First-principles data

Calculations on tetragonal Mg4LaIn3 (P4/mmm, No. 123) with DFT (r2SCAN) yield a unit cell volume (8 atoms) of 210.6 Å³.